According to r2SCAN meta-GGA, orthorhombic SrRu2Al10 (Cmcm) has a maximum ρλ over the transport axes of 35.6 ×10⁻¹⁶ Ω m².
At the r2SCAN meta-GGA level, tetragonal Fe2IrGa (P4/mmm) shows a maximum ρλ over the transport axes of 13.9 ×10⁻¹⁶ Ω m² and a spin polarisation of the current of 19 %.
According to r2SCAN meta-GGA, hexagonal Ni5Te (P-62m) has a maximum ρλ over the transport axes of 14.5 ×10⁻¹⁶ Ω m².
According to r2SCAN meta-GGA, orthorhombic ScZr (Pmmn) has a maximum ρλ over the transport axes of 19.0 ×10⁻¹⁶ Ω m².
According to r2SCAN meta-GGA, orthorhombic SrNi5Sn2 (Immm) has a maximum ρλ over the transport axes of 16.1 ×10⁻¹⁶ Ω m².
At the r2SCAN meta-GGA level, tetragonal FeAu4 (I4/mmm) shows a maximum ρλ over the transport axes of 13.6 ×10⁻¹⁶ Ω m² and a spin polarisation of the current of 48 %.
According to r2SCAN meta-GGA, Zr2Pt9Sb (P4/mmm) has a maximum ρλ over the transport axes of 80.2 ×10⁻¹⁶ Ω m².
According to r2SCAN meta-GGA, orthorhombic CrNiRh2 (Pmmm) has a maximum ρλ over the transport axes of 8.74 ×10⁻¹⁶ Ω m².
At the r2SCAN meta-GGA level, Mg5AuIn2 (Pbam) shows a maximum ρλ over the transport axes of 15.2 ×10⁻¹⁶ Ω m².
According to r2SCAN meta-GGA, tetragonal La2Ir4Ge3As (P-4m2) has a maximum ρλ over the transport axes of 106 ×10⁻¹⁶ Ω m².
At the r2SCAN meta-GGA level, Ca2RhIr3Ga4 (P-4m2) shows a maximum ρλ over the transport axes of 40.2 ×10⁻¹⁶ Ω m².
At the r2SCAN meta-GGA level, tetragonal ordered BaPd2Sn0.5Ge1.5 (P-4m2) shows a maximum ρλ over the transport axes of 43.5 ×10⁻¹⁶ Ω m².
According to r2SCAN+rVV10, BaCu2InSe4 (I-42m) has a maximum ρλ over the transport axes of 97.8 ×10⁻¹⁶ Ω m².
At the r2SCAN meta-GGA level, orthorhombic Y2Au5Zn5 (Pmmm) shows a maximum ρλ over the transport axes of 19.5 ×10⁻¹⁶ Ω m².
According to r2SCAN meta-GGA, orthorhombic Ca3Cu3Zn (Cmcm) has a maximum ρλ over the transport axes of 36.0 ×10⁻¹⁶ Ω m².
At the r2SCAN meta-GGA level, tetragonal V2MoMn3 (P4/mmm) shows a maximum ρλ over the transport axes of 11.4 ×10⁻¹⁶ Ω m² and a spin polarisation of the current of 14 %.